{"formula": "HfSiO4 covered by GaW", "xc": "r²SCAN with HSE06 band edges", "remark": "a learned potential made the glass; doubtful", "Schottky barrier to the valence band [eV]": 4.532}